1. Li2CdSiO4 (Pnma), at 600 K: r2SCAN meta-GGA median free path of the heat carriers 23 nm, median speed of heat-carrying phonons 2.5 km/s, median τ$_{ph}$ (heat carriers) 9.6 ps
2. Ca2GaSbSe5 (Cmc21), at 300 K: r2SCAN+rVV10 median free path of the heat carriers 7.9 nm, median speed of heat-carrying phonons 1.7 km/s, median τ$_{ph}$ (heat carriers) 4.1 ps
3. In$_{4}$Se$_{3}$S (P6$_{3}$mc, no. 186), 300 K: r2SCAN+rVV10 median free path of the heat carriers 75 nm, median speed of heat-carrying phonons 1.6 km/s, median τ$_{ph}$ (heat carriers) 39 ps
4. Hf$_{2}$NiS$_{4}$ (Cm, no. 8), 600 K: r2SCAN meta-GGA median free path of the heat carriers 50 nm, median speed of heat-carrying phonons 2.5 km/s, median τ$_{ph}$ (heat carriers) 17 ps